DFT results

With r2SCAN+D3(BJ), we obtain for Li2SrPbBi2 (No. 164) a unit cell volume (Z = 1) of 165.1 Å³ and a volume per atom of 27.51 Å³.
Calculations on Ge2CO6 (No. 21) with AM05 yield a conventional cell volume of 237.0 Å³ and a number of formula units Z of 2.
With HSE06, we obtain for MnTiO4 (No. 14) a unit cell volume of 116.4 Å³ and a number of formula units Z of 2.
Calculations on α-Li3Sb with PET-MAD-S 1.6 (machine-learned potential) yield a cell volume of 156.8 Å³, a number of atoms in the cell of 8 and a volume per atom of 19.61 Å³.
Calculations on monoclinic BaBiO3 (C2/m) with RPBE yield a volume of the conventional unit cell of 361.5 Å³ and a number of atoms in the cell of 20.
With r2SCAN, we obtain for Mn2Cu3ZnAl2 (No. 115) a unit cell volume of 105.4 Å³ and a number of formula units Z of 1.
With r2SCAN, we obtain for K3RuO5 (No. 152) a unit-cell volume of 460.6 Å³ and a number of atoms in the cell of 27.
With r2SCAN, we obtain for CdHgS2 (No. 160) a conventional cell volume (hexagonal axes) of 617.1 Å³ and a number of formula units Z of 6.
Calculations on Y2MgP2Br2 (No. 160) with PBE yield a unit cell volume (hexagonal axes) of 1224 Å³, a number of atoms in the cell of 42 and a volume per atom of 29.13 Å³.
Calculations on Ni7Cu2 (P-31m) with PET-OMat-S (machine-learned potential) yield a unit cell volume of 98.55 Å³, a number of formula units Z of 1 and a volume per atom of 10.95 Å³.
Calculations on YCoIn5 (No. 123) with r2SCAN yield a cell volume of 154.0 Å³, a number of formula units Z of 1 and a volume per atom of 21.99 Å³.
Calculations on CdAlAsSe (No. 160) with PBEsol yield a cell volume V (hexagonal axes) of 301.0 Å³ and a number of atoms in the cell of 12.
With PBEsol, we obtain for Sr2Au2InGa5 (No. 5) a unit-cell volume of 429.4 Å³ and a number of formula units Z of 2.
With PET-OMat-S (machine-learned potential), we obtain for Zr4Si2CN (P-3m1) a conventional cell volume of 127.6 Å³ and a number of atoms in the cell of 8.
Calculations on LaMgZnNbN4 (P1) with r2SCAN yield a unit cell volume of 341.0 Å³, a number of formula units Z of 3 and a volume per atom of 14.21 Å³.
With r2SCAN+U, we obtain for SrCu2PdO4 (No. 40) a unit-cell volume (32 atoms) of 376.3 Å³.